DFT results

Crystal	Symmetry	System	Theory	Remark	Transition level above valence band (+1/0) [eV]	Transition level below conduction band (+1/0) [eV]
Ge3Si13	P1, #1	Sb incorporated on the Ge sublattice, 1a position with (x, y, z) = (0.5, 0.82, 0.06)	HSE06	further charges may be stable	1.08	0.03